DFT results

crystal; symmetry; case; theory; remark; result; lab value
MgV4S8; #216; -; DFT (r2SCAN); -; "average on-site IFC (Mg) 136 N/m; average on-site IFC (V) 181 N/m; average on-site IFC (S) 144 N/m"; -
Nb2Co3NiSi4; #21; -; vdW-DF-C09; doubtful: it includes the strain energy of another functional's geometry; E_form -0.57 eV per atom; -
P-3m1 SiTe2(01-11) on Pnma CaH2(011); -; -; r2SCAN+rVV10; -; "shortest interfacial contact distance 1.58 Å; dipole-induced potential shift at the interface 0.35 eV"; -
Ti4RuFe3; I4/mmm; at 6 GPa; v2-sregTM; -; computed band gap 0.00 eV; -
Hf6CN2; P-31m; -; hybrid DFT (HSE06); -; E_form -1.11 eV per atom; -
Sc2Co3Sn; #194; -; DFT (r2SCAN); -; "Sc 3d PDOS at E_F (states/eV/Sc atom) 0.59; Co 3d PDOS at E_F (states/eV/Co atom) 0.44; Sn 5s PDOS at E_F (states/eV/Sn atom) 0.018; Sn 5p PDOS at E_F (states/eV/Sn atom) 0.24"; -
Bi2(SO4)3; #148; electron transport; r2SCAN + spin-orbit coupling; -; "max. power factor/τ (T = 300 K) 4.9 ×10¹⁰ W/(m K² s); max. power factor/τ (T = 600 K) 4.5 ×10¹⁰ W/(m K² s); max. power factor/τ (T = 900 K) 3.9 ×10¹⁰ W/(m K² s)"; -
TaVGeC; #187; -; DFT (r2SCAN); -; "mean Bader atomic volume of tantalum 12.8 Å^3; mean Bader atomic volume of vanadium 9.1 Å^3; mean Bader atomic volume of germanium 18.9 Å^3; mean Bader atomic volume of carbon 11.2 Å^3"; -
CdI2-type SiS2; #164; hole carriers; HSE06 + spin-orbit coupling; -; "Seebeck coefficient (1e+18 cm⁻³ doping, 600 K) 746 μV K⁻¹; Seebeck coefficient (1e+19 cm⁻³ doping, 600 K) 547 μV K⁻¹; Seebeck coefficient (1e+20 cm⁻³ doping, 600 K) 350 μV K⁻¹; Seebeck coefficient (1e+21 cm⁻³ doping, 600 K) 158 μV K⁻¹"; -
Ca2Ag3Ga4Sn; #115; -; DFT (r2SCAN); -; "unscreened Drude plasma energy 5.25 eV; lowest of the three principal unscreened plasma energies 4.38 eV; position of the lowest plasmon resonance 12.24 eV; −ε_1/ε_2 at 633 nm 0.11; solar absorptance at zero transmittance 36 %; daylight transmission at 10 nm thickness 25 %"; -
amorphous Ta0.9Nb0.1O2.5–4H-SiC interface; -; -; dielectric-dependent PBE0; a learned potential made the glass; computed band gap of the dielectric 5.450 eV; -
Fe2RhAl3; P4/mmm; -; DFT (r2SCAN); -; maximum sphere-projected spin moment 2.26 μ_B; -
CsPd(SO4)2; #12; -; DFT (r2SCAN); -; "NN S–O separation 1.45 Å; NN Pd–O separation 2.03 Å; NN Cs–O separation 3.17 Å"; -
VSi2O6; C2/c; -; r2SCAN+U; -; "principal EFG component V_zz at the V site 10.1 ×10²¹ V/m²; asymmetry parameter of the electric field gradient at V 0.33; V quadrupolar coupling magnitude 12.7 MHz; highest nuclear quadrupole resonance frequency of vanadium 2.70 MHz; principal EFG component V_zz at the Si site 1.89 ×10²¹ V/m²; asymmetry parameter of the electric field gradient at Si 0.06"; -
PbSn2S2Se; Cmc21; -; PET-MAD-S 1.6 (machine-learned potential); -; E_form -0.53 eV per atom; -
K2CdSnS4; #5; -; RS-DDH; -; computed direct gap E_g,dir 3.570 eV; -
BaCa2As2; #164; -; PET-MAD-S 1.6+D3(BJ) (machine-learned potential); -; average volume per atom 32.3 Å^3/atom; -
Lu2GeO5; #15; -; an optimally tuned hybrid (PBE-based); -; "tuned amount of Fock exchange in the short range 29.5 %; position variance ⟨r²⟩ − ⟨r⟩² of the tuning Wannier function 1.19 Å²"; -
ZrWN2; #174; -; DFT (r2SCAN); -; "unit-cell parameter a 5.273 Å; lattice constant c 5.863 Å; density 10.69 g/cm3; average nearest-neighbor distance 2.102 Å"; -
Mg2AuInS4; #121; -; DFT (r2SCAN); has imaginary modes; "electronic contribution to the dielectric constant 5.57; optical index n 2.36; n_max − n_min 0.106; below-bandgap Fresnel reflectance 0.164; electronic polarizability 26.9 Å³ per formula unit; highest polar LO phonon frequency 389 cm-1"; -
Sr2CaIn2As4; #12; -; r2SCAN+rVV10; -; "ratio of bulk to shear moduli (K/G) 1.90; speed of longitudinal sound waves 3.92 km s⁻¹; transverse sound velocity 2.18 km s⁻¹; mean acoustic wave velocity 2.43 km s⁻¹; θ_Debye 241 K; minimum lattice contribution to the thermal conductivity 0.51 W m⁻¹ K⁻¹"; -
Ti4WRu5; #123; 99Ru Mössbauer parameters; DFT (r2SCAN); -; site-averaged isomer shift δ_IS (rel. to Ru metal) 0.03 mm/s; -
CrHfTaO6; #102; -; r2SCAN+U; -; magnitude of the Cr spin magnetic moment with spin-orbit coupling 2.45 μ_B; -
Mg2TlSn2As5; C222; (100) surface; r2SCAN+rVV10; -; VBM depth below vacuum 4.29 eV; -
BaCa3Si10O6N12; #1; electron transport; HSE06 + spin-orbit coupling; -; "Seebeck coefficient (1e+18 cm⁻³ doping, 600 K) -560 μV K⁻¹; Seebeck coefficient (1e+19 cm⁻³ doping, 600 K) -362 μV K⁻¹; Seebeck coefficient (1e+20 cm⁻³ doping, 600 K) -172 μV K⁻¹; Seebeck coefficient (1e+21 cm⁻³ doping, 600 K) -32 μV K⁻¹"; -
Ta2O5; #51; -; DFT (r2SCAN); -; "energy above the convex hull 43 meV atom⁻¹; E_coh 7.35 eV per atom; density 8.43 g/cm3; heat of formation with spin-orbit effects included -3.043 eV per atom"; "Ta2O5 (phase not stated): density = 7.93 g/cm³ (298 K); Ta2O5 (rhombic): cohesive energy = 7.1745 eV per atom (0 K); Ta2O5 (β): formation enthalpy = -489 kcal/mol (powder, 298.15 K, combustion bomb calorimetry)"
La2(SO4)3; #15; -; DFT (r2SCAN); -; "energy above the convex hull 0.0 meV atom⁻¹; E_coh 5.33 eV per atom; density 3.74 g/cm3"; density = 3.6 g/cm³ (288 K)
Zn2C2P3N; #9; -; DFT (r2SCAN); -; E_form 0.28 eV per atom; -
SrSn2F6; C2/c; electrons; r2SCAN + spin-orbit coupling; -; "max. power factor/τ (T = 300 K) 17 ×10¹⁰ W/(m K² s); max. power factor/τ (T = 600 K) 32 ×10¹⁰ W/(m K² s); max. power factor/τ (T = 900 K) 39 ×10¹⁰ W/(m K² s)"; -
chopinite Mg3(PO4)2; P21/c; holes; HSE06 + spin-orbit coupling; The holes are so heavy that they may hop rather than move in bands, which the calculation assumes; "Seebeck coefficient (1e+18 cm⁻³ doping, 300 K) 794 μV K⁻¹; Seebeck coefficient (1e+19 cm⁻³ doping, 300 K) 596 μV K⁻¹; Seebeck coefficient (1e+20 cm⁻³ doping, 300 K) 398 μV K⁻¹; Seebeck coefficient (1e+21 cm⁻³ doping, 300 K) 200 μV K⁻¹"; -
HfAuZn; P-62m; -; DFT (r2SCAN); -; "hafnium 5d occupation number per atom 3.3; occupied Hf 5d band centre relative to E_F -2.66 eV; gold 5d occupation number per atom 9.5; occupied Au 5d band centre relative to E_F -5.77 eV; zinc 3d occupation number per atom 9.9; occupied Zn 3d band centre relative to E_F -7.51 eV"; -
LiTl2VCl6; #12; -; r2SCAN+U+rVV10; -; E_form -1.51 eV per atom; -